Simulation summary

At the r²SCAN+rVV10 level, HgBi2 (I4/mmm) shows a unscreened plasma energy of free electrons of 8.21 eV, a least unscreened plasma energy over polarisations of 7.20 eV, a lowest plasmon of 11.03 eV, a plasmonic quality −ε1/ε2 at 633 nm of 0.76, a sunlight absorbed by an opaque piece of 22 % and a daylight through a 10 nm film of 24 %.
At the r²SCAN shifted to the HSE06 gap level, CaSnN2 (calcium tin nitride) (I-42d, no. 122) shows a refractive index at long wavelengths of 2.34, an electronic permittivity of 5.45, a refractive index at 589 nm of 2.49, a birefringence at long wavelengths of 0.048, a birefringence at 589 nm of 0.042 and an onset of direct absorption at 1 per μm of 2.36 eV.
At the r²SCAN level, TcP2O7 (P21, no. 4) shows an electron mass (at 6° from [10−1]) of 4.8 m_e, an electron mass (along b) of 5.4 m_e and an electron mass (at 15° from [101]) of 26 m_e.
According to r²SCAN, Cu7Au6 intermetallic (R-3m, no. 166) has a density of 14.51 g/cm³, a cohesive energy of 3.68 eV/atom and a states at Fermi level of 0.31 per eV per atom.
According to r²SCAN+rVV10 with HSE06 band edges, the cubic NaCl(100)/rhombohedral Sr2NI(11-20) heterojunction, lattice match 2 has a valence offset (film less substrate) of -3.60 eV and a conduction offset (film less substrate) of 0.286 eV.
At the r²SCAN level, Mo2N (dimolybdenum nitride) (P63/mmc, no. 194) shows a vibrational free energy (50 K) of 56 meV/atom, a vibrational free energy (100 K) of 55 meV/atom, a vibrational free energy (200 K) of 45 meV/atom, a vibrational free energy (298 K) of 27 meV/atom, a vibrational free energy (600 K) of -66 meV/atom and a vibrational free energy (1000 K) of -246 meV/atom.
At the r²SCAN+rVV10 level, Au2GeS3 (Cmc21) shows a mean Bader basin volume (Au) of 25.0 Å³, a mean Bader basin volume (Ge) of 13.1 Å³ and a mean Bader basin volume (S) of 25.1 Å³.
According to r²SCAN+rVV10, amorphous silicon magnesium oxynitride (Si0.93Mg0.07O0.246N1.122) (remark: a learned potential made the glass) has a density of 2.932 g/cm³, a Young's modulus of 217.069 GPa, a mean coordination of the cations of 4.040, a mean bond length of 1.760 Å and a formation energy of -1.369 eV/atom.
According to r²SCAN+D3(BJ), Xe (P63/mmc) has a volume of 61.2 Å³ per atom.
According to r²SCAN+rVV10, amorphous Sb19As12Te38Se31 (remark: a learned potential made the glass) has a density of 5.34 g/cm³.
According to r²SCAN, Ba8Sn2P (barium tin phosphide) (C2/m, no. 12) has an electrons per atom (filled shells, Ba 5p) of 6.0, a band centre from the Fermi level (filled shells, Ba 5p) of -14.44 eV, an electrons per atom (filled shells, Sn 5s) of 1.7, a band centre from the Fermi level (filled shells, Sn 5s) of -6.52 eV, an electrons per atom (filled shells, Sn 5p) of 4.3 and a band centre from the Fermi level (filled shells, Sn 5p) of -1.17 eV.
At the HSE06 level, an interfacial Mn impurity occupying the Al, Ga or In site in the In0.5Al0.5As-on-In0.5Ga0.5As(001) heterostructure (1.44×10¹⁴ per cm²) shows an energy relative to the main interface site (in place of Ga, in the interior of In0.5Ga0.5As) of -0.02 eV, an energy relative to the main interface site (in place of Ga, in the fourth atomic layer of In0.5Ga0.5As) of 0.00 eV, an energy relative to the main interface site (in place of Ga, in the second atomic layer of In0.5Ga0.5As) of 0.00 eV and an energy relative to the main interface site (in place of Al, in the interior of In0.5Al0.5As) of 0.07 eV.
At the r²SCAN level, Ni9Zn2Al intermetallic (P4/mmm, no. 123) shows a calculated band gap of 0.00 eV.
At the MVS level, PtNi3Cu2 intermetallic (P-3m1, no. 164) shows a density of states within about 0.4 eV of the Fermi level of 1.021 states/eV per atom, a spin polarisation near the Fermi level of -70.27 % and a largest spin moment on one atom of 0.736 μB.
At the r²SCAN level, CoP2 (cobalt diphosphide) (Pnnm, no. 58) shows a states at the Fermi level per eV per atom of its element (Co 3d) of 0.45 and a states at the Fermi level per eV per atom of its element (P 3p) of 0.17.
At the r²SCAN level, V2Mn3CoSi2 (vanadium manganese cobalt silicide) (R3m, no. 160) shows an elastic constant (C11) of 491 GPa, an elastic constant (C12) of 163 GPa, an elastic constant (C13) of 161 GPa, an elastic constant (C33) of 492 GPa, an elastic constant (C44) of 165 GPa and an elastic constant (C14) of 1.9 GPa.
According to r²SCAN, Gd4B3C4 (P2/m, no. 10) has a plasma frequency of 2.64 eV, a rms Fermi velocity of 4.92 ×10⁵ m/s, a resistivity times mean free path of 36.8 ×10⁻¹⁶ Ω m², a lowest plasma frequency of 1.61 eV, a highest plasma frequency of 3.06 eV and a resistivity times mean free path along best axis of 28.0 ×10⁻¹⁶ Ω m².
According to HSE06+D3, ScBi3Sb2Te9 (P3m1, no. 156) has a volume of 33.0 Å³ per atom.
At the r²SCAN+rVV10 level, TlCuZrTeS2 (Cmcm, no. 63) shows a volume of 24.9 Å³ per atom.
According to r²SCAN, BaSrO2 (barium strontium oxide) (R-3m, no. 166) (remark: without LO-TO splitting) has a highest zone-center phonon frequency of 411 cm⁻¹.
At the r²SCAN level, AgTaS2 (P63/mmc) shows a unscreened plasma energy of free electrons of 1.57 eV, a least unscreened plasma energy over polarisations of 1.43 eV, a lowest plasmon of 20.40 eV, an interband onset of 0.64 eV, a sunlight absorbed by an opaque piece of 62 % and a daylight through a 10 nm film of 38 %.
At the r²SCAN level, YVMnSi2 (I-4m2) shows a states at the Fermi level per eV per atom of its element (Y 4d) of 0.32, a states at the Fermi level per eV per atom of its element (V 3d) of 1.30, a states at the Fermi level per eV per atom of its element (Mn 3d) of 0.40 and a states at the Fermi level per eV per atom of its element (Si 3p) of 0.14.
At the r²SCAN level, RhPtZnIn intermetallic (F-43m, no. 216) shows a sizes of spin moments (with spin-orbit coupling, Rh) of 0.14 μB and a net spin moment (with spin-orbit coupling) of 0.19 μB per formula unit.
At the r²SCAN+rVV10 level, Mn2PS6 (P-31m, no. 162) (at 600 K) shows a median free path (heat carriers) of 30 nm, a median speed (heat carriers) of 3.7 km/s and a median lifetime (heat carriers) of 7.2 ps.